DFT (r2SCAN) run on Mn8Ir (I4/mmm, #139) finished: mass density = 8.15 g/cm³, formation energy with respect to competing phases = 23 meV per atom, crystal binding energy relative to isolated atoms = 3.80 eV atom⁻¹, density of states at the Fermi energy = 0.60 per eV per atom